LaB3O6 (space group C2/c), N on O's site, site 8f at 0.11 0.11 0.72 by r2SCAN with HSE06 band edges → 0–0 transition energy for electron capture starting from charge state 0 4.79 eV, relaxation energy for electron capture in charge state 0 1.41 eV, average phonon energy for electron capture in charge state 0 95 meV, peak photon energy emitted if electron capture by the 0 charge state is radiative 3.38 eV, photoluminescence linewidth at room temperature for recombination of a conduction-band electron with the defect in charge state 0 0.88 eV
beta-magnesium sulfate, substitutional carbon on the oxygen site, site 8d at 0.12 0.07 0.34 by r2SCAN with HSE06 band edges → 0–0 transition energy for electron capture starting from charge state +1 4.36 eV, relaxation energy for electron capture in charge state +1 1.38 eV, average phonon energy for electron capture in charge state +1 105 meV, lower limit on the Huang–Rhys factor for electron capture by a center of charge +1 13.2, classical activation energy for non-radiative electron capture by a centre of charge +1 1.60 eV, peak photon energy emitted if electron capture by the +1 charge state is radiative 2.98 eV
CuMg2AlSe4 (space group I-42m), substitutional erbium on the copper site by r2SCAN with HSE06 band edges → zero-phonon line for hole capture in charge state +1 1.77 eV, reorganisation energy λ for hole capture by a centre of charge +1 0.25 eV, mean phonon energy ħω for hole capture at q = +1 34 meV, lower limit of the Huang-Rhys parameter for hole capture at q = +1 7.4, classical hole capture barrier (q = +1) 2.36 eV, emission peak energy for radiative hole capture in charge state +1 1.53 eV
Mg2P2Se6 (space group R-3), Sb on Se's site by r2SCAN+rVV10 with HSE06 band edges → 0–0 transition energy for electron capture starting from charge state 0 1.54 eV, relaxation energy for electron capture in charge state 0 0.41 eV, average phonon energy for electron capture in charge state 0 32 meV, lower limit on the Huang–Rhys factor for electron capture by a center of charge 0 13.0, peak photon energy emitted if electron capture by the 0 charge state is radiative 1.13 eV
trirutile-type magnesium bismuthate, substitutional chromium on the magnesium site by r2SCAN with HSE06 band edges (remark: further charges may be stable) → 0–0 transition energy for electron capture starting from charge state +3 0.58 eV, relaxation energy for electron capture in charge state +3 0.45 eV, average phonon energy for electron capture in charge state +3 69 meV, lower limit on the Huang–Rhys factor for electron capture by a center of charge +3 6.5, classical activation energy for non-radiative electron capture by a centre of charge +3 0.01 eV
Cu2HfTe3 (space group C2/m), substitutional niobium on the hafnium site by r2SCAN with HSE06 band edges → 0–0 transition energy for electron capture starting from charge state +1 0.39 eV, relaxation energy for electron capture in charge state +1 0.09 eV, peak photon energy emitted if electron capture by the +1 charge state is radiative 0.30 eV, photoluminescence linewidth at room temperature for recombination of a conduction-band electron with the defect in charge state +1 0.16 eV
Ca5Ge3O11 (space group P-1), vacant oxygen site, site 2i at 0.29 0.99 0.1 by r2SCAN with HSE06 band edges (remark: further charges may be stable) → 0–0 transition energy for electron capture starting from charge state +1 2.65 eV, relaxation energy for electron capture in charge state +1 1.29 eV, average phonon energy for electron capture in charge state +1 55 meV, lower limit on the Huang–Rhys factor for electron capture by a center of charge +1 23.6, classical activation energy for non-radiative electron capture by a centre of charge +1 0.36 eV, peak photon energy emitted if electron capture by the +1 charge state is radiative 1.36 eV
β-NaFeO2-type lithium indium selenide, lithium-on-indium antisite defect by r2SCAN+rVV10 with HSE06 band edges → 0–0 transition energy for electron capture starting from charge state -1 1.22 eV, relaxation energy for electron capture in charge state -1 0.70 eV, average phonon energy for electron capture in charge state -1 24 meV, lower limit on the Huang–Rhys factor for electron capture by a center of charge -1 29.2, classical activation energy for non-radiative electron capture by a centre of charge -1 0.10 eV, peak photon energy emitted if electron capture by the -1 charge state is radiative 0.52 eV
Rb2TbYO4 (space group P-3m1), substitutional zirconium on the terbium site by r2SCAN with HSE06 band edges (remark: further charges may be stable) → zero-phonon line for hole capture in charge state 0 4.49 eV, reorganisation energy λ for hole capture by a centre of charge 0 1.04 eV, mean phonon energy ħω for hole capture at q = 0 57 meV, lower limit of the Huang-Rhys parameter for hole capture at q = 0 18.2, classical hole capture barrier (q = 0) 2.85 eV, emission peak energy for radiative hole capture in charge state 0 3.45 eV
ZnTaO3F (space group P-1), oxygen-on-fluorine antisite defect by r2SCAN with HSE06 band edges (remark: further charges may be stable) → 0–0 transition energy for electron capture starting from charge state 0 4.35 eV, relaxation energy for electron capture in charge state 0 1.50 eV, average phonon energy for electron capture in charge state 0 45 meV, lower limit on the Huang–Rhys factor for electron capture by a center of charge 0 33.4, classical activation energy for non-radiative electron capture by a centre of charge 0 1.35 eV, peak photon energy emitted if electron capture by the 0 charge state is radiative 2.85 eV
SrMg3TiN4 (space group I41/a), Mg on Sr's site by r2SCAN with HSE06 band edges → zero-phonon line for hole capture in charge state -1 3.31 eV, reorganisation energy λ for hole capture by a centre of charge -1 0.69 eV, mean phonon energy ħω for hole capture at q = -1 64 meV, classical hole capture barrier (q = -1) 2.47 eV, emission peak energy for radiative hole capture in charge state -1 2.62 eV, emission linewidth at room temperature for hole capture by the -1 charge state 0.54 eV
tricadmium silicate (space group P4/nmm), substitutional chromium on the cadmium site, site 2c at 0.25 0.25 0.46 by r2SCAN with HSE06 band edges (remark: further charges may be stable) → zero-phonon line for hole capture in charge state +1 1.39 eV, reorganisation energy λ for hole capture by a centre of charge +1 1.17 eV, mean phonon energy ħω for hole capture at q = +1 31 meV, lower limit of the Huang-Rhys parameter for hole capture at q = +1 37.4, classical hole capture barrier (q = +1) 0.01 eV
Ba(N3)2 (space group P21/m), O on N's site, site 2e at 0.78 0.25 0.58 by r2SCAN with HSE06 band edges (remark: further charges may be stable) → zero-phonon line for hole capture in charge state -1 2.77 eV, mean phonon energy ħω for hole capture at q = -1 56 meV, emission linewidth at room temperature for hole capture by the -1 charge state 0.75 eV
nowackiite (Cu6Zn3As4S12), zinc-on-copper antisite defect, site 9b at 0.04 0.59 0 by r2SCAN with HSE06 band edges (remark: further charges may be stable) → zero-phonon line for hole capture in charge state -1 0.96 eV, reorganisation energy λ for hole capture by a centre of charge -1 0.28 eV, mean phonon energy ħω for hole capture at q = -1 21 meV, lower limit of the Huang-Rhys parameter for hole capture at q = -1 13.4, classical hole capture barrier (q = -1) 0.40 eV, emission peak energy for radiative hole capture in charge state -1 0.68 eV
SrCa3Ge2 (space group Pmc21), germanium interstitial by r2SCAN with HSE06 band edges (remark: further charges may be stable) → zero-phonon line for hole capture in charge state 0 0.42 eV, reorganisation energy λ for hole capture by a centre of charge 0 0.14 eV, mean phonon energy ħω for hole capture at q = 0 24 meV, lower limit of the Huang-Rhys parameter for hole capture at q = 0 5.9, classical hole capture barrier (q = 0) 0.14 eV, emission peak energy for radiative hole capture in charge state 0 0.28 eV
silver tellurite (space group P21/c), vacant tellurium site by r2SCAN with HSE06 band edges (remark: further charges may be stable) → zero-phonon line for hole capture in charge state -3 1.69 eV, reorganisation energy λ for hole capture by a centre of charge -3 0.29 eV, emission peak energy for radiative hole capture in charge state -3 1.40 eV
α-silicon nitride, substitutional magnesium on the silicon site, site 6c at 0.09 0.83 0.29 by r2SCAN with HSE06 band edges (remark: further charges may be stable) → 0–0 transition energy for electron capture starting from charge state -1 4.23 eV, relaxation energy for electron capture in charge state -1 0.80 eV, average phonon energy for electron capture in charge state -1 94 meV, lower limit on the Huang–Rhys factor for electron capture by a center of charge -1 8.5, classical activation energy for non-radiative electron capture by a centre of charge -1 3.64 eV, peak photon energy emitted if electron capture by the -1 charge state is radiative 3.42 eV
bulk Janus 3R-molybdenum sulfide selenide, substitutional fluorine on the sulfur site by r2SCAN+rVV10 with HSE06 band edges → zero-phonon line for hole capture in charge state 0 0.78 eV, reorganisation energy λ for hole capture by a centre of charge 0 0.35 eV, mean phonon energy ħω for hole capture at q = 0 22 meV, lower limit of the Huang-Rhys parameter for hole capture at q = 0 16.0, classical hole capture barrier (q = 0) 0.14 eV, emission peak energy for radiative hole capture in charge state 0 0.44 eV
yttrium scandate (space group Pnma), substitutional nitrogen on the oxygen site, site 8d at 0.19 0.57 0.69 by r2SCAN with HSE06 band edges (remark: further charges may be stable) → 0–0 transition energy for electron capture starting from charge state 0 4.24 eV, relaxation energy for electron capture in charge state 0 1.15 eV, average phonon energy for electron capture in charge state 0 56 meV, lower limit on the Huang–Rhys factor for electron capture by a center of charge 0 20.4, peak photon energy emitted if electron capture by the 0 charge state is radiative 3.08 eV
Sr6CaZr(BO3)6 (space group R-3), Zr vacancy by r2SCAN with HSE06 band edges → 0–0 transition energy for electron capture starting from charge state -3 3.37 eV, relaxation energy for electron capture in charge state -3 1.35 eV, average phonon energy for electron capture in charge state -3 78 meV, lower limit on the Huang–Rhys factor for electron capture by a center of charge -3 17.3, classical activation energy for non-radiative electron capture by a centre of charge -3 0.75 eV, peak photon energy emitted if electron capture by the -3 charge state is radiative 2.01 eV
monoclinic calcium gallate, substitutional chromium on the gallium site, site 4e at 0.24 0.06 0.37 by r2SCAN with HSE06 band edges → 0–0 transition energy for electron capture starting from charge state +2 3.36 eV, relaxation energy for electron capture in charge state +2 1.30 eV, average phonon energy for electron capture in charge state +2 74 meV, classical activation energy for non-radiative electron capture by a centre of charge +2 0.81 eV, peak photon energy emitted if electron capture by the +2 charge state is radiative 2.05 eV, photoluminescence linewidth at room temperature for recombination of a conduction-band electron with the defect in charge state +2 0.77 eV
perovskite KMgF3 (space group Pm-3m), Li on Mg's site by r2SCAN with HSE06 band edges (remark: further charges may be stable) → 0–0 transition energy for electron capture starting from charge state 0 7.01 eV, relaxation energy for electron capture in charge state 0 1.84 eV, average phonon energy for electron capture in charge state 0 47 meV, lower limit on the Huang–Rhys factor for electron capture by a center of charge 0 39.5, classical activation energy for non-radiative electron capture by a centre of charge 0 3.61 eV, peak photon energy emitted if electron capture by the 0 charge state is radiative 5.16 eV
Si2(CN2)N2 (space group Aea2), nitrogen interstitial by hybrid DFT (HSE06) → 0–0 transition energy for electron capture starting from charge state 0 3.52 eV, relaxation energy for electron capture in charge state 0 1.20 eV, average phonon energy for electron capture in charge state 0 135 meV, classical activation energy for non-radiative electron capture by a centre of charge 0 1.12 eV, peak photon energy emitted if electron capture by the 0 charge state is radiative 2.32 eV, photoluminescence linewidth at room temperature for recombination of a conduction-band electron with the defect in charge state 0 0.95 eV
SrLaGaO4 (space group I4mm), Mg on Ga's site by r2SCAN with HSE06 band edges (remark: further charges may be stable) → 0–0 transition energy for electron capture starting from charge state 0 3.89 eV, relaxation energy for electron capture in charge state 0 0.85 eV, average phonon energy for electron capture in charge state 0 46 meV, lower limit on the Huang–Rhys factor for electron capture by a center of charge 0 18.4, classical activation energy for non-radiative electron capture by a centre of charge 0 2.71 eV, peak photon energy emitted if electron capture by the 0 charge state is radiative 3.04 eV